Computed values

[r2SCAN] Al2ZnCa [Cmcm]: abs. cross section per particle volume (small sphere in water, 400–700 nm) = 11 μm²/μm³, abs. cross section per particle volume (small sphere in water, 700–1350 nm) = 4.6 μm²/μm³
[r2SCAN+rVV10] spinel CdY2S4 [Fd-3m]: Y 4d orbital occupancy per atom = 1.7, Cd 4d orbital occupancy per atom = 10, DOS-weighted average of E − E_VBM over occupied Cd 4d states = -7.50 eV, S 3p orbital occupancy per atom = 4.9, DOS-weighted average of E − E_VBM over occupied S 3p states = -1.67 eV